With r2SCAN+rVV10, we obtain for Ni5RuTa2 [Cmmm] a unit cell volume of 197.4 Å³ and a number of atoms in the cell of 16. With r2SCAN meta-GGA, we obtain for Au3Ca2As [Fmmm] a unit cell volume of 1084 Å³ and a number of formula units Z of 8. With HISS, we obtain for Au7Nb [Fm-3m] a unit cell volume of 562.4 Å³ and a number of atoms in the cell of 32. Calculations on BaHg8 [I4/mmm] with r2SCAN meta-GGA yield a unit cell volume (Z = 2) of 508.5 Å³. With DFT (PBEsol), we obtain for WC-type VN a unit cell volume of 16.71 Å³ and a number of atoms in the cell of 2. Calculations on PbAs4Se7 [P-3m1] with r2SCAN+rVV10 yield a unit cell volume of 286.5 Å³, a number of formula units Z of 1 and a volume per atom of 23.87 Å³. Calculations on C26H30Cl2F2N4O2Pd [P-1] with r2SCAN+rVV10 yield a unit cell volume (Z = 1) of 622.4 Å³. With r2SCAN meta-GGA, we obtain for PtIrGe2 [P21/m] a unit cell volume (8 atoms) of 127.7 Å³ and a volume per atom of 15.96 Å³. Calculations on LaB6 [Pm-3m] with r2SCAN meta-GGA yield a unit cell volume (Z = 1) of 71.61 Å³. With PET-OMat-S (machine-learned potential), we obtain for CrCs2Br6 [Fm-3m] a unit cell volume of 1319 Å³, a number of formula units Z of 4 and a volume per atom of 36.64 Å³. With DFT (PBEsol), we obtain for ZrZnO3 [C2/m] a unit cell volume (20 atoms) of 265.0 Å³ and a volume per atom of 13.25 Å³. With HSE06 hybrid DFT, we obtain for AgCu2Au9 [Cmmm] a unit cell volume (24 atoms) of 400.6 Å³. Calculations on CdNa2O2 [I4/mmm] with DFT-LDA yield a unit cell volume of 143.1 Å³ and a number of atoms in the cell of 10. With DFT (PBE), we obtain for W2TaTi [Cmm2] a unit cell volume (Z = 2) of 133.8 Å³. With r2SCAN meta-GGA, we obtain for Co3Ta [P63/mmc] a unit cell volume of 95.36 Å³ and a number of atoms in the cell of 8. Calculations on RuMoVNb [F-43m] with r2SCAN meta-GGA yield a unit cell volume of 239.8 Å³, a number of formula units Z of 4 and a volume per atom of 14.99 Å³. With PET-OMat-S (machine-learned potential), we obtain for TaO [P4/nmm] a unit cell volume (Z = 2) of 46.23 Å³. Calculations on AlGaIn5N7 [R3m] with MACE-MPA-0 (machine-learned potential) yield a unit cell volume (hexagonal axes) of 616.2 Å³ and a number of formula units Z of 3. With r2SCAN meta-GGA, we obtain for Be15Co8Hf6 [Fm-3m] a unit cell volume (116 atoms) of 1303 Å³. Calculations on rock-salt PbS with LAK yield a unit cell volume of 226.9 Å³ and a number of formula units Z of 4. With DFT-LDA, we obtain for ZnSiSe [P3m1] a unit cell volume of 52.09 Å³ and a number of formula units Z of 1. With DFT (PBE), we obtain for Cs4I3Br [Im-3m] a unit cell volume of 784.1 Å³ and a number of formula units Z of 2. With HSE06 hybrid DFT, we obtain for ScPt7 [Fm-3m] a unit cell volume of 494.0 Å³, a number of formula units Z of 4 and a volume per atom of 15.44 Å³. Calculations on La2Ag6AlGa3 [P-6m2] with DFT (PBEsol) yield a unit cell volume of 236.8 Å³, a number of formula units Z of 1 and a volume per atom of 19.73 Å³. Calculations on Ga2Te [Pm] with r2SCAN+rVV10 yield a unit cell volume of 316.7 Å³ and a number of atoms in the cell of 12. With r2SCAN+rVV10, we obtain for Bi2Cd3OF10 [Pm] a unit cell volume (16 atoms) of 216.0 Å³. With r2SCAN+rVV10, we obtain for SnTiSe3 [Pnma] a unit cell volume (Z = 4) of 491.8 Å³. Calculations on SrO2 [Immm] with r2SCAN meta-GGA yield a unit cell volume of 364.6 Å³ and a number of formula units Z of 8. With r2SCAN+rVV10, we obtain for Na6VI8 [Fm-3m] a unit cell volume of 2026 Å³, a number of formula units Z of 4 and a volume per atom of 33.76 Å³. With r2SCAN meta-GGA, we obtain for Rh7Sc4Ge6 [Im-3m] a unit cell volume of 535.8 Å³ and a number of atoms in the cell of 34. Calculations on Cu2GaAl2 [P-3m1] with r2SCAN meta-GGA yield a unit cell volume of 73.10 Å³ and a number of formula units Z of 1. Calculations on α-Ta2C [P-3m1] with HSEsol yield a unit cell volume of 40.57 Å³, a number of formula units Z of 1 and a volume per atom of 13.52 Å³.